First-principles data

At the r2SCAN+rVV10 level, the rubidium thallium selenide RbTlSe₅ in Cm, #8 shows an E above hull of 17 meV atom⁻¹, an E_coh per atom of 2.83 eV per atom, a density of 5.62 g cm⁻³ and a DFT+SOC formation energy of -0.428 eV per atom.